Computed values

## amorphous Bi2O3
r2SCAN+rVV10 results
remark: a learned potential made the glass
lattice vibrational entropy at 300 K: 3.61 k_B per atom
zero point energy EZP: 48.2 meV per atom

## Au₁₄InGe [Amm2]
r2SCAN results
distance to the convex hull: 50 meV per atom
cohesive energy of the solid: 3.37 eV/atom
DOS at the Fermi level: 0.25 per eV per atom
bare Sommerfeld coefficient: 9.4 mJ/(mol K²)
density ρ: 17.15 g/cm³
formation energy E_f calculated with spin–orbit coupling (SOC): 0.017 eV/atom

## Ir2Co7Ni [P3m1]
PBEsol+DMFT results
electronic specific heat coefficient: 142.7 mJ/(mol K²)

## Mn₆GaC [R3̄]
r2SCAN results
distance to the convex hull: 51 meV per atom
cohesive energy of the solid: 3.80 eV/atom
DOS at the Fermi level: 0.74 per eV per atom
bare Sommerfeld coefficient: 14.00 mJ/(mol K²)
density ρ: 6.60 g/cm³

## Ba3NF3 [P21/m]
r2SCAN results
Cv (T = 50 K): 58.8 J/(mol K)
Cv (T = 100 K): 114.1 J/(mol K)
Cv (T = 200 K): 153.3 J/(mol K)
Cv (T = 298 K): 163.8 J/(mol K)
Cv (T = 600 K): 171.5 J/(mol K)
Cv (T = 1000 K): 173.6 J/(mol K)

## Er3CrS6 [Pnnm]
r2SCAN results
Cv (T = 50 K): 53 J/(mol K)
Cv (T = 100 K): 130 J/(mol K)
Cv (T = 200 K): 204 J/(mol K)
Cv (T = 298 K): 227 J/(mol K)
Cv (T = 600 K): 243 J/(mol K)
Cv (T = 1000 K): 247 J/(mol K)

## YbZnF4 [P21/c]
r2SCAN results
distance to the convex hull: 112 meV per atom
cohesive energy of the solid: 4.45 eV/atom
DOS at the Fermi level: 0.93 per eV per atom
bare Sommerfeld coefficient: 13.14 mJ/(mol K²)
density ρ: 6.92 g/cm³
formation energy E_f calculated with spin–orbit coupling (SOC): -3.292 eV/atom

## TaNi₂In [Fm3̄m]
PET-OMAD-S (machine-learned potential) results
wavenumber of the lowest-lying optical phonon at the Brillouin zone centre (negative if imaginary): 137.5 cm⁻¹
average linear thermal expansion coefficient at 300 K: 12.81 ppm/°C
Grüneisen parameter at 300 K: 2.539
heat capacity at constant pressure (300 K): 98.60 J/(mol K)
entropy at 298.15 K: 152.16 J/(mol K)

## Ti₂PdAl₃ [R3̄m]
PBEsol+DMFT results
electronic specific heat coefficient: 24.258 mJ/(mol K²)

## TiNbSn₂As₂ [P4mm]
PBEsol+DMFT results
electronic specific heat coefficient: 4.146 mJ/(mol K²)

## Ca2NiRh3Si4 [P-4m2]
r2SCAN results
distance to the convex hull: 108 meV per atom
cohesive energy of the solid: 5.22 eV/atom
DOS at the Fermi level: 0.59 per eV per atom
bare Sommerfeld coefficient: 13.8 mJ/(mol K²)
density ρ: 5.71 g/cm³

## CdIn3Sb3Te [R3m], element: Te
r2SCAN+rVV10, harmonic results
upper edge divided by lower edge of the lowest-frequency gap in the r2SCAN phonon spectrum (set to 1 without a gap): 1
zero-point energy EZP from r2SCAN phonons: 20.9 meV per atom
r2SCAN vibrational entropy at 298 K: 360.8 J/(mol K)
r2SCAN Te-projected mean phonon frequency ⟨ω⟩: 102 cm⁻¹
r²SCAN average force constant of tellurium: 91 N/m
single-axis r.m.s. atomic displacement √⟨u²⟩ of Te at T = 0 K (r2SCAN meta-GGA): 0.0417 Å

## TaTiNb₅V₅ [P2/m]
PBEsol+DMFT results
electronic specific heat coefficient: 66.71 mJ/(mol K²)

## Dy₂RhGa₃ [Cm]
a learned potential, quasi-harmonic to first order, at constant pressure, without any electrons' part, on a structure that the potential relaxed and DFT didn't results
heat capacity at constant pressure at 300 K by a learned potential: 147.0 J/(mol K)

## MoPd₇ [I4/mmm]
r2SCAN results
distance to the convex hull: 35 meV per atom
cohesive energy of the solid: 4.35 eV/atom
DOS at the Fermi level: 0.78 per eV per atom
bare Sommerfeld coefficient: 14.72 mJ/(mol K²)
density ρ: 11.71 g/cm³

## CaNi2O4 [P2/c]
r2SCAN+U results
vibrational entropy at 50 K: 4.2 J/(mol K)
vibrational entropy at 100 K: 21.0 J/(mol K)
vibrational entropy at 200 K: 70.0 J/(mol K)
vibrational entropy at 298 K: 116.2 J/(mol K)
vibrational entropy at 600 K: 220.5 J/(mol K)
vibrational entropy at 1000 K: 305.9 J/(mol K)